Calculated properties

| Crystal | Space group | Case | Functional | Result |
|---|---|---|---|---|
| Pt5Pd2Zn | I4/mmm | - | r²SCAN+SOC | density of states within about 0.4 eV of the Fermi level 0.921 states/eV per atom |
| LaPdMnGe2 | I-4m2 | - | SevenNet-0 (machine-learned potential) | lowest optical phonon at the zone centre (negative if imaginary) 56.16 cm⁻¹ |
| Dy3CuGeSe7 | P63 | Cu on Dy's site, in the growth that favours it most | r²SCAN with HSE06 band edges | formation energy with Fermi level at valence band top (charge -1) 2.41 eV; formation energy with Fermi level at valence band top (charge -2) 3.52 eV |
| Nb4Au | Fmmm | - | r²SCAN | lattice constant a 3.439 Å; lattice constant b 4.403 Å; lattice constant c 23.43 Å; density 10.64 g/cm³; mean distance to the nearest neighbour 2.794 Å; shortest distance from Au to its first shell of neighbours 2.794 Å |